First-principles data

quartz (SiO<sub>2</sub>) (P3<sub>2</sub>21, #154), Cu<sub>i</sub> defect by r²SCAN with HSE06 band edges → emission width at 300 K (hole capture at charge -1) 0.77 eV
orthorhombic ZnSiN<sub>2</sub>, Li<sub>Zn</sub> defect by r²SCAN with HSE06 band edges (remark: further charges may be stable) → emission width at 300 K (electron capture at charge 0) 0.59 eV
SnTa2O6 (C2/c), Ta on Sn's site by r²SCAN with HSE06 band edges (remark: further charges may be stable) → emission width at 300 K (electron capture at charge +3) 0.61 eV
radium strontium selenide (Ra<sub>2</sub>SrSe<sub>3</sub>) (P-3m1, #164), Se<sub>i</sub> defect by r²SCAN+rVV10 with HSE06 band edges (remark: further charges may be stable) → emission width at 300 K (electron capture at charge +2) 0.60 eV
2H-AgAlO<sub>2</sub>, Ti<sub>Al</sub> defect by r²SCAN with HSE06 band edges (remark: further charges may be stable) → emission width at 300 K (hole capture at charge 0) 0.42 eV
strontium tin vanadium oxide (SrSnV<sub>2</sub>O<sub>8</sub>) (C2/c, #15), Si<sub>V</sub> defect by r²SCAN with HSE06 band edges → emission width at 300 K (electron capture at charge 0) 0.72 eV
β-Y<sub>2</sub>Si<sub>2</sub>O<sub>7</sub>, Ni<sub>Y</sub> defect by r²SCAN with HSE06 band edges → emission width at 300 K (electron capture at charge 0) 0.62 eV
orthorhombic-I ZrO2 (Pbca), Ta on Zr's site by r²SCAN with HSE06 band edges → emission width at 300 K (hole capture at charge 0) 0.59 eV
clinoenstatite-type MgGeO<sub>3</sub>, Ge<sub>Mg</sub> defect, atomic position 4e: 0, 0.09, 0.25 by r²SCAN with HSE06 band edges (remark: further charges may be stable) → emission width at 300 K (hole capture at charge 0) 0.71 eV
BaSr<sub>2</sub>MgSi<sub>2</sub>O<sub>8</sub> (P-3m1, #164), Vac<sub>O</sub> defect, 6i position, fractional coordinates 0.18, 0.82, 0.68 by r²SCAN with HSE06 band edges (remark: further charges may be stable) → emission width at 300 K (electron capture at charge +1) 0.79 eV
IrPS (P213), Br on S's site by r²SCAN with HSE06 band edges (remark: further charges may be stable) → emission width at 300 K (hole capture at charge 0) 0.31 eV
SnGeO4 (Cmmm), Al on Sn's site by r²SCAN with HSE06 band edges (remark: further charges may be stable) → emission width at 300 K (electron capture at charge 0) 0.69 eV